Ga4CuAg (space group No. 123) by vdW-DF-cx => unit-cell volume 104.5 Å³, number of formula units Z 1
MoBr2F (space group No. 12) by rev-vdW-DF2 => conventional cell volume (Z = 4) 366.6 Å³
Cs2Se3S2 (space group P212121) by r2SCAN+rVV10 => cell volume 938.6 Å³, number of atoms in the cell 28
inverse spinel Fe2CuO4 (space group No. 74) by HSE06+D3 (remark: D3 may have made this false) => cell volume V (28 atoms) 289.5 Å³
Ga4CdZnO8 (space group No. 216) by PBE => unit-cell volume 645.4 Å³, number of formula units Z 4, volume per atom 11.52 Å³
ZrO2 (space group No. 137) by PBEsol => volume of the conventional unit cell 66.55 Å³, number of atoms in the cell 6
Al2BP3 (space group Pm) by SevenNet-0+D3(BJ) (machine-learned potential) => unit-cell volume (12 atoms) 204.6 Å³
NbAu3Se3Te (space group No. 160) by MS1 => unit cell volume (hexagonal axes, Z = 3) 665.5 Å³
CsCl-type AlPd by r2SCAN+rVV10 => unit-cell volume 28.18 Å³, number of formula units Z 1, volume per atom 14.09 Å³
NiMn5 (space group No. 194) by PBEsol => unit cell volume (12 atoms) 133.7 Å³
ordered FrNa0.5Li0.5Te (space group No. 115) by r2SCAN => unit cell volume (6 atoms) 236.8 Å³
PdCl2 (space group No. 14) by r2SCAN => unit-cell volume (Z = 2) 139.6 Å³
GaRh2Li3 (space group No. 70) by r2SCAN => unit cell volume 629.3 Å³, number of atoms in the cell 48, volume per atom 13.11 Å³
Mn8Ge (space group No. 69) by r2SCAN => unit-cell volume (Z = 4) 534.6 Å³
GaCuCd4O6 (space group No. 10) by PET-OMat-S (machine-learned potential) => volume of the conventional unit cell (12 atoms) 154.9 Å³
Sc4PTeSeS (space group No. 10) by r2SCAN => unit cell volume (Z = 1) 163.9 Å³
Rh6LiB4 (space group No. 187) by r2SCAN => unit cell volume (11 atoms) 123.8 Å³, volume per atom 11.25 Å³
Ti2Hf2N4SO (space group No. 38) by SCAN => volume of the conventional unit cell 335.2 Å³, number of atoms in the cell 20
InGa6P5As2 (space group R3m) by GFN1-xTB (tight binding) => unit cell volume (hexagonal axes, 42 atoms) 971.9 Å³
AlAg2SrSe4 (space group No. 23) by r2SCAN+rVV10 => volume of the unit cell 387.2 Å³, number of formula units Z 2
Mg4STe3 (space group Amm2) by r2SCAN => unit cell volume 491.0 Å³, number of atoms in the cell 16, volume per atom 30.68 Å³
Al (space group Fm-3m) by PBE => volume of the conventional unit cell (4 atoms) 65.74 Å³
Tl2TaBr2Cl4 (space group C2/m) by r2SCAN+rVV10 => unit cell volume 501.3 Å³, number of atoms in the cell 18
Co8Fe (space group No. 139) by PET-OMat-S (machine-learned potential) => cell volume 197.4 Å³, number of formula units Z 2
rock-salt BaS (space group No. 225) by PBE => unit cell volume 267.9 Å³, number of atoms in the cell 8
ScRbTe2 (space group No. 194) by HSE06 => unit cell volume (Z = 2) 273.3 Å³
SbTaAs2Cl2 (space group P-6m2) by PBE+D3(BJ) => volume of the conventional unit cell 124.8 Å³, number of atoms in the cell 6, volume per atom 20.81 Å³
Mg7Co2O9 (space group I4/mmm) by r2SCAN+U => conventional cell volume 337.7 Å³, number of atoms in the cell 36
Cu5PdAu6In4 (space group Fmmm) by r2SCAN => volume of the unit cell 1051 Å³, number of atoms in the cell 64
BeBa3S4 (space group No. 217) by r2SCAN => cell volume V (16 atoms) 416.6 Å³, volume per atom 26.04 Å³
Ga2InN3 (space group No. 156) by r2SCAN => unit cell volume (6 atoms) 76.79 Å³, volume per atom 12.80 Å³
In3Ni2Sr (space group No. 191) by LAK => unit cell volume (6 atoms) 134.2 Å³